DFT results

When Zr2NbAu (space group P4/mmm) is calculated with r²SCAN, the unit-cell parameter a is 3.446 angstrom and the unit cell dimension c is 6.727 angstrom.
When YAuSe2 (space group P-421m) is calculated with r²SCAN, the mean net atomic charge of Y from Bader analysis is 1.96 e, the mean net atomic charge of Au from Bader analysis is -0.13 e and the mean net atomic charge of Se from Bader analysis is -0.92 e.
We ran r²SCAN on tetragonal Al$_2$PdNi$_9$ (space group P4/mmm) and found that its plasma frequency is 4.32 eV, its √⟨v_F²⟩ is 3.40 ×10⁵ m/s, its interconnect figure of merit ρλ is 11.0 ×10⁻¹⁶ Ω m², its min. plasma freq. is 3.90 eV, its plasma frequency along the direction where it is highest is 4.51 eV and its ρ × λ (best axis) is 9.95 ×10⁻¹⁶ Ω m².
We ran HSEsol on the (100) surface plane of tetragonal GaSb (gallium antimonide) (space group I$\bar{4}$m2) (13.6 Å film) and found that its density of states within about 0.2 eV of the Fermi energy is 0.338 states/eV per atom.